1. Ni2 O4 Ti1 (#227): r2SCAN+U net magnetic moment 4.00 μB per formula unit
2. MgInGaS4 (R3m): r2SCAN+rVV10 net magnetic moment 0.00 μB per formula unit
3. Mg3SbP (R-3): r2SCAN+rVV10 net magnetic moment 0.00 μB per formula unit
4. Na2Zn4W4SiO16F6 (C2/m): HSEsol net magnetic moment 0.00 μB per formula unit
5. Co6 Ge4 Pt1 (#156): PBEsol+SOC (remark: another spin order may be lower) net magnetic moment 3.51 μB per formula unit
6. Ga2 S2 Se2 Zr1 (#156): hybrid DFT (HSE06) net magnetic moment 0.00 μB per formula unit
7. La5 Se4 Sn1 (#87): r2SCAN+rVV10 net magnetic moment 0.00 μB per formula unit
8. Be1 C1 N2 (#36): hybrid DFT (HSE06) net magnetic moment 0.00 μB per formula unit
9. P2 Ti1 (#140): DFT (r2SCAN) net magnetic moment 0.00 μB per formula unit
10. CsBH4 (P4/nmm): DFT (r2SCAN) net magnetic moment 0.00 μB per formula unit
11. NaAgGa2O4 (P-3m1): DFT (r2SCAN) net magnetic moment 0.00 μB per formula unit
12. Co1 Mn4 Ti5 (#123): DFT (r2SCAN) net magnetic moment 2.32 μB per formula unit
13. tetragonal YOF: optB86b-vdW net magnetic moment 0.00 μB per formula unit
14. B1 C16 Si15 (#8): r2SCANh net magnetic moment 0.00 μB per formula unit
15. B1 Li1 S2 (#122): DFT (r2SCAN) net magnetic moment 0.00 μB per formula unit
16. Cu1 Ge1 O5 Sc2 (#156): r2SCAN+rVV10 (remark: another spin order may be lower) net magnetic moment 0.99 μB per formula unit
17. Ge1 Pt2 Rb2 (#166): optB86b-vdW net magnetic moment 0.00 μB per formula unit
18. ZnCrMoS4 (Imm2): DFT (r2SCAN) net magnetic moment 0.00 μB per formula unit
19. Al4 B2 Be1 O10 (#7): DFT (r2SCAN) net magnetic moment 0.00 μB per formula unit
20. Li2 Np1 S4 Tl2 (#12): DFT (r2SCAN) net magnetic moment 3.00 μB per formula unit
21. Cr3 Nb9 S16 (#12): DFT (r2SCAN) (remark: the magnetic order is undecided) net magnetic moment 0.00 μB per formula unit
22. KMnBr5 (P-1): r2SCAN+U+rVV10 net magnetic moment 4.00 μB per formula unit
23. B6 Co6 Ni6 Pu1 (#166): DFT (r2SCAN) net magnetic moment 1.50 μB per formula unit
24. Rb2PdTe2 (Immm): DFT (PBE) net magnetic moment 0.00 μB per formula unit
25. Fe3 N1 S2 (#119): DFT (r2SCAN) (remark: the magnetic order is undecided) net magnetic moment 0.00 μB per formula unit
26. Cl6 Cr1 Li1 Tl2 (#164): r2SCAN+U+rVV10 net magnetic moment 0.00 μB per formula unit
27. PbDy2Te4 (P2/m): r2SCAN+rVV10 (remark: 4f moments left out) net magnetic moment 0.00 μB per formula unit
28. O2 Pb1 (#141): DFT (r2SCAN) net magnetic moment 0.00 μB per formula unit
29. wurtzite MnN: AM05 (remark: other calculations of this phase find no net moment) net magnetic moment 1.19 μB per formula unit
30. Mn4 S3 Te1 (#8): vdW-DF-cx (remark: not the ground state) net magnetic moment 19.50 μB per formula unit
31. ScAl3O6 (R3): hybrid DFT (HSE06) net magnetic moment 0.00 μB per formula unit
32. Sr3Ni2O6 (R-3c): DFT (r2SCAN) (remark: the magnetic order is undecided) net magnetic moment 2.00 μB per formula unit